First-principles data

ZrGaNi$_{6}$ [No. 123] by PBEsol+DMFT -> coefficient of the T-linear term in the electronic heat capacity 18.448 mJ/(mol K²)
PdAu4Sn [P-1] by PBEsol+DMFT -> coefficient of the T-linear term in the electronic heat capacity 4.248 mJ/(mol K²)
Ta$_{2}$Nb$_{5}$(110) [No. 139], 6.9 Å thick layer by PBEsol+DMFT -> coefficient of the T-linear term in the electronic heat capacity 22.498 mJ/(mol K²)
Pt$_{4}$NiHg [No. 123] by PBEsol+DMFT -> coefficient of the T-linear term in the electronic heat capacity 32.754 mJ/(mol K²)
BaVS$_{3}$ [No. 20] by PBEsol+DMFT -> coefficient of the T-linear term in the electronic heat capacity 36.860 mJ/(mol K²)
Mg2RhAl3 [R-3m], at 15 GPa by PBEsol+DMFT -> coefficient of the T-linear term in the electronic heat capacity 3.924 mJ/(mol K²)
γ′-Ni$_{4}$N, -1.6% isotropic strain within the (001) plane by PBEsol+DMFT -> coefficient of the T-linear term in the electronic heat capacity 27.080 mJ/(mol K²)
Nb2SiSSe [P3m1] by PBEsol+DMFT -> coefficient of the T-linear term in the electronic heat capacity 4.780 mJ/(mol K²)
FeZn$_{2}$Al$_{6}$ [No. 189], +0.5% isotropic strain within the (0001) plane by PBEsol+DMFT -> coefficient of the T-linear term in the electronic heat capacity 11.916 mJ/(mol K²)
VO2 [Pa-3], on the lattice of SnO2 by PBEsol+DMFT -> coefficient of the T-linear term in the electronic heat capacity 119.40 mJ/(mol K²)
Ga$_{4}$NbO$_{8}$ [No. 12] by PBEsol+DMFT (remark: doubtful: the k-mesh, or the interpolation on it, may be too coarse) -> coefficient of the T-linear term in the electronic heat capacity 11.13 mJ/(mol K²)
Y3FeGa5 [P-62m] by PBEsol+DMFT -> coefficient of the T-linear term in the electronic heat capacity 44.829 mJ/(mol K²)
FeAs4 [C2/m], (001) surface, 9.3 Å film by PBEsol+DMFT -> coefficient of the T-linear term in the electronic heat capacity 8.090 mJ/(mol K²)
NiRhPdGa [No. 216], +1% isotropic strain within the (001) plane by PBEsol+DMFT -> coefficient of the T-linear term in the electronic heat capacity 35.124 mJ/(mol K²)
Ca$_{2}$RuN$_{2}$ [No. 139] by PBEsol+DMFT -> coefficient of the T-linear term in the electronic heat capacity 10.890 mJ/(mol K²)
MgTaPdAu [No. 99] by PBEsol+DMFT -> coefficient of the T-linear term in the electronic heat capacity 5.596 mJ/(mol K²)